First-principles data

- (010)-oriented Ca2Co3O8 surface (space group #2), top layer O, then O and Ca: r2SCAN+U filled surface-state level above E_v 0.14 eV, empty surface state depth below E_C 0.20 eV, mean of the two principal surface stresses (tension positive) 0.9 N/m
- (11-1)-oriented K6Si2OS6 surface (space group #14), top layer a half layer of K, then K, a half layer of K and S: r2SCAN+rVV10 filled surface-state level above E_v 0.19 eV, empty surface state depth below E_C 0.75 eV, mean of the two principal surface stresses (tension positive) 0.2 N/m
- Al2SiO5 (space group Pnnm), (101) surface, ending in O over O and AlSi: r²SCAN filled surface-state level above E_v 0.22 eV, empty surface state depth below E_C 0.44 eV, mean of the two principal surface stresses (tension positive) 0.1 N/m
- (0001)-oriented NASICON-type BaZr4(PO4)6 surface, top layer Zr, then 3 O: r²SCAN filled surface-state level above E_v 0.37 eV, mean of the two principal surface stresses (tension positive) -1.6 N/m
- (10-10)-oriented Dy3CoGaSe7 surface (space group #173), top layer a half layer of Co, then Se, Se, Se, Dy, Dy, Se, GaSe, Dy, Se, Se, Se, Se, Dy, GaSe, Se, Dy, Dy, Se, Se, Se and 2 Co: r²SCAN (remark: 4f levels left out) filled surface-state level above E_v 0.23 eV, mean of the two principal surface stresses (tension positive) -0.3 N/m
- (010)-oriented Ba3F8 surface (space group #8), top layer a half layer of BaF2, then F: r²SCAN filled surface-state level above E_v 0.21 eV, empty surface state depth below E_C 0.20 eV, mean of the two principal surface stresses (tension positive) 0.2 N/m
- (101)-oriented Ba2Sc2(B2O5)(BO3)2 surface (space group #15), top layer a half layer of ScO2, then BO: r²SCAN filled surface-state level above E_v 0.59 eV, mean of the two principal surface stresses (tension positive) 0.9 N/m
- NaMnF4 (space group P21/c), (010) surface, ending in F over F and NaMn: r2SCAN+U filled surface-state level above E_v 0.19 eV, empty surface state depth below E_C 0.29 eV, mean of the two principal surface stresses (tension positive) 0.7 N/m
- (100)-oriented Sr2CuGaO3S surface (space group #129), top layer Sr2CuGaO3S, then Sr2CuGaO3S: r²SCAN filled surface-state level above E_v 0.31 eV, empty surface state depth below E_C 0.40 eV, mean of the two principal surface stresses (tension positive) 0.9 N/m
- Y5Ru2O12 (space group C2/m), (11-2) surface, ending in O over RuO4: r²SCAN filled surface-state level above E_v 0.48 eV, mean of the two principal surface stresses (tension positive) 2.0 N/m